First-principles data

Calculations on tetragonal NbTiN (space group No. 129) with SevenNet-l3i5 (machine-learned potential) yield a unit-cell volume of 79.47 Å³ and a number of formula units Z of 2.
Calculations on cubic Ca₃AsCl₃ (space group No. 221) with r²SCAN yield a unit-cell volume (Z = 1) of 190.1 Å³.
Calculations on tetragonal TaRh (space group No. 123) with PBEsol yield a unit-cell volume (Z = 1) of 30.77 Å³.
With HSE06, we obtain for rhombohedral ScCuSe₂ (space group No. 166) a unit-cell volume (hexagonal axes, 12 atoms) of 304.1 Å³.
With PBEsol, we obtain for CaBe3O4 (space group P-62c) a unit-cell volume (Z = 2) of 156.1 Å³ and a volume per atom of 9.755 Å³.
Calculations on tetragonal MgHf₂Sn (space group No. 123) with r²SCAN yield a unit-cell volume (Z = 1) of 84.53 Å³ and a volume per atom of 21.13 Å³.
Calculations on MgLu2S4 (space group Fd-3m) with PET-OMAD-S (machine-learned potential) yield a unit-cell volume (56 atoms) of 1284 Å³.
With r²SCAN, we obtain for stannite-type Cu₂ZnGeTe₄ a unit-cell volume of 435.2 Å³ and a number of formula units Z of 2.
With LDA, we obtain for tetragonal HfS (space group No. 109) a unit-cell volume of 130.4 Å³, a number of formula units Z of 4 and a volume per atom of 16.30 Å³.
With PET-OMat-S (machine-learned potential), we obtain for orthorhombic CuPt₄Pd₃ (space group No. 69) a unit-cell volume (32 atoms) of 480.0 Å³.
Calculations on trigonal VMoSe₃S (space group No. 156) with PBE+D3(BJ) yield a unit-cell volume of 112.9 Å³ and a number of atoms in the cell of 6.
Calculations on hexagonal ordered Ba₀.₅Sr₀.₅As (space group No. 187) with r²SCAN yield a unit-cell volume of 135.7 Å³ and a number of atoms in the cell of 4.
With PBEsol, we obtain for monoclinic KTlPbI₄ (space group No. 8) a unit-cell volume (14 atoms) of 582.4 Å³.
With r²SCAN, we obtain for Mg14CdZnO16 (space group P4/mmm) a unit-cell volume (32 atoms) of 307.8 Å³.
With LDA, we obtain for rhombohedral ordered Cd₀.₈Hg₀.₂S₀.₂Te₀.₈ (space group No. 160) a unit-cell volume (hexagonal axes) of 950.8 Å³ and a number of atoms in the cell of 30.
With r²SCAN, we obtain for hexagonal Th₅Si₃N (space group No. 193) a unit-cell volume of 428.2 Å³, a number of formula units Z of 2 and a volume per atom of 23.79 Å³.
Calculations on monoclinic CoPdNi₄ (space group No. 10) with PBEsol yield a unit-cell volume of 67.03 Å³ and a number of formula units Z of 1.
With PBEsol, we obtain for YGa2AlN4 (space group Pm) a unit-cell volume of 102.0 Å³ and a number of atoms in the cell of 8.
Calculations on Ca2RhPd3Ge4 (space group P-4m2) with r²SCAN yield a unit-cell volume of 183.8 Å³ and a number of atoms in the cell of 10.
With r²SCAN, we obtain for Zr5Al13Ge2 (space group Immm) a unit-cell volume of 694.8 Å³ and a number of atoms in the cell of 40.
With r2SCAN+rVV10, we obtain for monoclinic MgTe₉ (space group No. 5) a unit-cell volume (Z = 4) of 1336 Å³ and a volume per atom of 33.39 Å³.
Calculations on Cs3LaBi2 (space group Ibam) with r²SCAN yield a unit-cell volume of 1364 Å³ and a number of atoms in the cell of 24.
Calculations on pyrochlore Lu2Hf2O7 (space group Fd-3m) with PBEsol yield a unit-cell volume (Z = 8) of 1101 Å³.
Calculations on rhombohedral AuVS₂ (space group No. 166) with r²SCAN yield a unit-cell volume (hexagonal axes) of 227.2 Å³ and a number of atoms in the cell of 12.